Task: estimate the r2SCAN+rVV10 result for MgCs2Br4 (space group I4/mmm, no. 139).
Answer: conventional cell volume 502.2 Å³ and number of formula units Z 2

Task: estimate the optB88-vdW result for Na3Ag2AuC6 (space group C2/m).
Answer: conventional cell volume 437.6 Å³, number of atoms in the cell 24 and volume per atom 18.23 Å³

Task: estimate the PET-OMat-S (machine-learned potential) result for AlMo2Ir (space group P4/mmm, no. 123).
Answer: conventional cell volume (Z = 1) 60.52 Å³ and volume per atom 15.13 Å³

Q: What does MACE-MPA-0 (machine-learned potential) give for Al5InP2As4 (space group P1, no. 1)?
A: The conventional cell volume is 279.6 Å³ and the number of formula units Z is 1.

Q: What does AM05 give for LiCsTeBr6 (space group P312, no. 149)?
A: The conventional cell volume is 360.7 Å³ and the number of formula units Z is 1.

Q: What does DFT (PBEsol) give for Al5P2As3 (space group R3m)?
A: The conventional cell volume (hexagonal axes) is 655.6 Å³ and the number of formula units Z is 3.

Q: What does r2SCAN meta-GGA give for ScNbO4 (space group Cmmm)?
A: The conventional cell volume is 142.4 Å³ and the number of atoms in the cell is 12.

Q: What does SevenNet-0 (machine-learned potential) give for BiNiTe (space group Pmn2_1, no. 31)?
A: The conventional cell volume is 141.1 Å³ and the number of formula units Z is 2.

Task: estimate the DFT (PBEsol) result for chalcopyrite BeGeAs2.
Answer: conventional cell volume 313.1 Å³ and number of atoms in the cell 16

Q: What does DFT (PBEsol) give for Ni4ZrHf (space group F-43m, no. 216)?
A: The conventional cell volume is 321.9 Å³, the number of atoms in the cell is 24 and the volume per atom is 13.41 Å³.

Task: estimate the r2SCAN+D4 result for K3NaTe2O6 (space group P-3).
Answer: conventional cell volume 215.4 Å³ and number of atoms in the cell 12

Q: What does PET-OMat-S (machine-learned potential) give for lead hexafluorozirconate (space group Cmme, no. 67)?
A: The conventional cell volume is 469.4 Å³ and the number of atoms in the cell is 32.

Task: estimate the r2SCAN meta-GGA result for AgPtY2 (space group Pmc2_1, no. 26).
Answer: conventional cell volume 185.6 Å³, number of formula units Z 2 and volume per atom 23.20 Å³

Q: What does r2SCAN meta-GGA give for indium(III) arsenate (space group Cmmm, no. 65)?
A: The conventional cell volume (Z = 2) is 132.0 Å³ and the volume per atom is 11.00 Å³.

Q: What does r2SCAN meta-GGA give for Al6Ga3Co2Ba (space group P6/mmm, no. 191)?
A: The conventional cell volume (Z = 1) is 212.0 Å³.

Q: What does HSE06 hybrid DFT give for AlGaCu2O4 (space group Pc, no. 7)?
A: The conventional cell volume is 184.3 Å³, the number of formula units Z is 2 and the volume per atom is 11.52 Å³.

Task: estimate the DFT (PBEsol) result for ZrLaP2 (space group R-3m, no. 166).
Answer: conventional cell volume (hexagonal axes, 12 atoms) 259.5 Å³

Q: What does DFT (PBE) give for Hf4Os3Ir (space group Im-3m)?
A: The conventional cell volume (16 atoms) is 278.6 Å³ and the volume per atom is 17.41 Å³.

Task: estimate the r2SCAN meta-GGA result for Mo3ZnN6 (space group R3m, no. 160).
Answer: conventional cell volume (hexagonal axes, Z = 3) 287.1 Å³

Q: What does EAM (force field) give for PtCo3 (space group I4/mmm, no. 139)?
A: The conventional cell volume is 94.94 Å³ and the number of atoms in the cell is 8.

Q: What does PBE+U give for K2FeP2O7 (space group P-421m)?
A: The conventional cell volume is 379.2 Å³, the number of formula units Z is 2 and the volume per atom is 15.80 Å³.

Q: What does r2SCAN meta-GGA give for RuMg (space group P4_1, no. 76)?
A: The conventional cell volume (40 atoms) is 635.2 Å³ and the volume per atom is 15.88 Å³.

Q: What does SCAN give for 1T-titanium(IV) sulfide?
A: The conventional cell volume is 59.10 Å³ and the number of formula units Z is 1.

Task: estimate the r2SCAN-L result for BiPd3 (space group Pmmn, no. 59).
Answer: conventional cell volume (Z = 2) 141.7 Å³ and volume per atom 17.71 Å³

Q: What does DFT (PBEsol) give for AlSbO3 (space group Pm-3m, no. 221)?
A: The conventional cell volume (5 atoms) is 51.48 Å³ and the volume per atom is 10.30 Å³.

Task: estimate the DFT (PBEsol) result for HYO2 (space group Pnma, no. 62).
Answer: conventional cell volume 187.1 Å³, number of atoms in the cell 16 and volume per atom 11.69 Å³

Task: estimate the EAM (force field) result for TiNi2Pt (space group P4/mmm) (remark: doubtful: it relaxed to a cell whose proportions differ from the given one's by over 8%).
Answer: conventional cell volume 52.65 Å³ and number of formula units Z 1

Q: What does HSE12s give for AuNb8 (space group I4/mmm, no. 139)?
A: The conventional cell volume (Z = 2) is 319.3 Å³.

Task: estimate the HISS+SOC result for chalcopyrite CuGaTe2 (space group I-42d).
Answer: conventional cell volume (16 atoms) 436.5 Å³ and volume per atom 27.28 Å³

Q: What does DFT-LDA give for SnAlPt (space group F-43m, no. 216)?
A: The conventional cell volume is 229.5 Å³ and the number of atoms in the cell is 12.

Q: What does r2SCAN+D3(BJ) give for Re2Se3Te (space group P-6m2, no. 187) (remark: doubtful)?
A: The conventional cell volume is 261.5 Å³, the number of formula units Z is 2 and the volume per atom is 21.79 Å³.

Q: What does r2SCAN meta-GGA give for lanthanum oxyselenide (space group P-3m1, no. 164)?
A: The conventional cell volume (5 atoms) is 104.0 Å³.